With r²SCAN+rVV10, we obtain for sodium strontium aluminum phosphide (Na3Sr3AlP4) (space group P63mc, no. 186) a distance to the next valence band of 0.11 eV.
Calculations on SrErF5 (space group C2/c) with DFT (r2SCAN) yield a distance to the next valence band of 0.17 eV.
With DFT (r2SCAN), we obtain for cesium silver bismuth fluoride (Cs2AgBiF6) (space group Fm-3m, no. 225) a distance to the next valence band of 0.49 eV.
With DFT (r2SCAN), we obtain for Rb3LiCr2O8 (space group P-3m1) a distance to the next valence band of 0.00 eV.
Calculations on potassium hafnium selenide (K2HfSe3) (space group Cmcm, no. 63) with r²SCAN+rVV10 yield a distance to the next valence band of 0.19 eV.
With DFT (r2SCAN), we obtain for rubidium potassium rhenium hydride (RbKReH9) (space group Pnma, no. 62) a distance to the next valence band of 0.00 eV.
With r²SCAN+rVV10, we obtain for strontium bismuth oxide (Sr4Bi2O) (space group P21/m, no. 11) a distance to the next valence band of 0.08 eV.
With DFT (r2SCAN), we obtain for lead zirconium titanium oxide (Pb3Zr2TiO9) (space group Cm, no. 8) a distance to the next valence band of 0.68 eV.
With r²SCAN+rVV10, we obtain for thallium titanium sulfide (Tl4TiS4) (space group P21/c, no. 14) a distance to the next valence band of 0.00 eV.
Calculations on Na3B6O10Cl (space group P212121, no. 19) with DFT (r2SCAN) yield a distance to the next valence band of 0.00 eV.
With DFT (r2SCAN), we obtain for barium silver iridium fluoride (BaAgIrF6) (space group P312, no. 149) a distance to the next valence band of 0.00 eV.
With DFT (r2SCAN), we obtain for Sc(BH4)3 (space group Fm-3c, no. 226) a distance to the next valence band of 0.00 eV.
With DFT (r2SCAN), we obtain for LaBiO2Te (space group I4mm, no. 107) a distance to the next valence band of 0.91 eV.
Calculations on K2AlH4F (space group P4/mmm, no. 123) with DFT (r2SCAN) yield a distance to the next valence band of 2.56 eV.
Calculations on K2LaBiTe4 (space group P2/m) with r²SCAN+rVV10 yield a distance to the next valence band of 0.01 eV.
With r²SCAN+rVV10, we obtain for CsK2OCl (space group P4/mmm, no. 123) a distance to the next valence band of 0.35 eV.
Calculations on Cs4HTeCl (space group I4mm, no. 107) with r²SCAN+rVV10 yield a distance to the next valence band of 0.00 eV.
Calculations on wurtzite-stannite CZGS with DFT (r2SCAN) yield a distance to the next valence band of 0.11 eV.
Calculations on calcium gallium phosphide (Ca3Ga2P4) (space group Pnnm, no. 58) with DFT (r2SCAN) yield a distance to the next valence band of 0.00 eV.
With DFT (r2SCAN), we obtain for K2SiH5F (space group I4mm, no. 107) a distance to the next valence band of 2.09 eV.
With DFT (r2SCAN), we obtain for K2MgH2F2 (space group I4/mmm, no. 139) a distance to the next valence band of 2.62 eV.
With DFT (r2SCAN), we obtain for LiCaPO4 (space group P31c) a distance to the next valence band of 0.00 eV.
With r²SCAN+rVV10, we obtain for potassium lead iodide (K6PbI8) (space group Fm-3m, no. 225) a distance to the next valence band of 0.42 eV.
Calculations on Na5AgP2 (space group P63/mmc) with DFT (r2SCAN) yield a distance to the next valence band of 0.00 eV.